First-principles data

| Formula | Symmetry | System | Theory | Result | experimental value |
|---|---|---|---|---|---|
| Mg4Si2O7(OH)2·H2O | Cm, monoclinic | (20-1)-oriented surface | r2SCAN+rVV10 | surface energy γ 1.0 J m⁻² | - |
| Fr2RbYbCl6 | Fm-3m, cubic | - | HSE | calculated bandgap 3.9 eV | - |
| SnSi2Te6 | C2/c, monoclinic | - | strained cells' stresses (r2SCAN+rVV10) | longitudinal elastic constant cl (input to AMSET) 36 GPa | - |
| tetragonal Heusler Rh2FeSb | - | - | r2SCAN + spin-orbit coupling | spin magnetisation 0.70 T | Rh2FeSb (phase not stated): saturation moment per atom = 0.7 μB (77 K, in 7 kOe) |